Hf4NbMo (space group Cmmm) | r2SCAN+D3(BJ)-ATM | volume of the unit cell: 241.3 Å³ | number of formula units Z: 2
magnesia (MgO) | PET-OMat-S (machine-learned potential) | unit cell volume (8 atoms): 77.12 Å³
V3Ru2Rh4Ga3 (space group P-3m1) | r²SCAN | unit cell volume (Z = 1): 162.5 Å³
CrMnAs2 (space group Pnnm) | SevenNet-l3i5 (machine-learned potential) | unit cell volume (Z = 2): 130.5 Å³ | volume per atom: 16.31 Å³
Zr2Al3 (space group Fdd2) | PET-OMAD-S (machine-learned potential) | unit cell volume: 731.4 Å³ | number of atoms in the cell: 40
VFe3 (space group Pm-3m) | SevenNet-0 (machine-learned potential) | unit cell volume (4 atoms): 44.58 Å³
FePd7 (space group I4/mmm) | HSE06 | cell volume V (16 atoms): 235.4 Å³
Hf5NiOs4 (space group P4/mmm) | r²SCAN | unit cell volume (10 atoms): 168.8 Å³ | volume per atom: 16.88 Å³
Sc4P3Se (space group Pm-3m) | LDA | cell volume (Z = 1): 143.1 Å³
ZnSnO2 (space group Imma) | r²SCAN | conventional cell volume: 276.2 Å³ | number of formula units Z: 4
Ga5AlP4As2 (space group P3m1) | LDA | volume of the conventional unit cell (Z = 1): 249.3 Å³
Hf2Ge (space group I4/mcm) | HISS+SOC | unit-cell volume: 229.7 Å³ | number of formula units Z: 4
In4BAs4Sb (space group R3m) | LDA | volume of the unit cell (hexagonal axes): 778.8 Å³ | number of formula units Z: 3
Ca2Cu3 (space group Cmcm) | r²SCAN | volume of the unit cell: 421.4 Å³ | number of formula units Z: 4 | volume per atom: 21.07 Å³
LaSbAl2O6 (space group I-42m) | r²SCAN | unit cell volume: 212.9 Å³ | number of formula units Z: 2
CoAl2SO8 (space group Cmmm) | PBEsol | cell volume: 204.8 Å³ | number of formula units Z: 2 | volume per atom: 8.532 Å³
Sr3Fe2Ge4O14 (space group C2) | PBE+U | unit cell volume (Z = 2): 633.0 Å³
GaAlSb2 (space group Cm) | LDA | cell volume: 223.8 Å³ | number of formula units Z: 2 | volume per atom: 27.98 Å³
SrMgGe (space group P4/nmm) | r2SCAN+rVV10 | cell volume V (Z = 2): 155.2 Å³ | volume per atom: 25.87 Å³
Hg3In2 (space group I-43d) | PBEsol | unit cell volume: 1062 Å³ | number of formula units Z: 8
La12Cu5Bi (space group Immm) | r²SCAN | unit-cell volume: 1086 Å³ | number of formula units Z: 2 | volume per atom: 30.17 Å³
MnFe3Ni4 (space group I4/mmm) | MACE-MPA-0 (machine-learned potential) | unit-cell volume: 183.2 Å³ | number of atoms in the cell: 16
CuCaAlSe3 (space group Cm) | HSE06 | volume of the unit cell: 309.6 Å³ | number of atoms in the cell: 12
ErBiCl6 (space group C2) | r2SCAN+rVV10 | volume of the conventional unit cell: 479.7 Å³ | number of formula units Z: 2